## hafnia (HfO₂) (space group P4₂/mnm, no. 136), temperature: 300, mass of: Hf, mass: 48.0
Boltzmann equation in PET-MAD, on a structure that the potential relaxed and DFT didn't, with Hf's mass set to 48 results
direction-averaged lattice thermal conductivity κ_lat at 300 K from the phonon BTE with a machine learning potential and one element's atomic mass altered: 28.55 W/m-K
lattice thermal conductivity along the most conductive direction at 300 K from the Boltzmann transport equation (machine-learned potential, atomic mass of one element changed): 35.44 W/m-K
phonon thermal conductivity κph in the lowest-κ direction at 300 K, from the Boltzmann equation with an ML potential and a modified mass for one element: 25.10 W/m-K
ratio of maximum to minimum directional lattice thermal conductivity at 300 K from the Boltzmann transport equation with a machine learning potential and a modified atomic mass for one element: 1.41
average isotopically pure lattice thermal conductivity at 300 K (BTE, machine-learning potential, atomic mass of one element changed): 28.64 W/m-K
average phonon linewidth-to-frequency ratio at 300 K from the Boltzmann transport equation using a machine-learned potential with the mass of one element altered: 1.43 %